DFT results

[r2SCAN] lithium copper arsenide (LiCuAs2) [P2_1/c, no. 14]: magnetic moment = 0.00 μB/atom
[PBEsol] mercury iron aluminum selenide (HgFeAl4Se8) [F-43m, no. 216], +2.25% biaxial strain in (001), no Poisson relaxation: magnetic moment = 0.29 μB/atom
[r2SCAN+rVV10] thorium platinum indium germanide (ThPtInGe2) [I4mm, no. 107]: magnetic moment = 0.00 μB/atom
[r2SCAN] bismuth gold telluride (BiAuTe) [Pca2_1, no. 29]: magnetic moment = 0.00 μB/atom
[r2SCAN] KB4F13 [P1, no. 1]: magnetic moment = 0.00 μB/atom
[WC] vanadium platinum silicide (VPtSi), (110)-oriented film, ≈8-Å-thick layer, indices in the ordered crystal's lattice basis: magnetic moment = 0.26 μB/atom
[r2SCAN+rVV10] Th-Co-Tl compound Th2Co2Tl [Pmmn, no. 59]: magnetic moment = 0.00 μB/atom
[r2SCAN] GeP2 [Cmc21]: magnetic moment = 0.00 μB/atom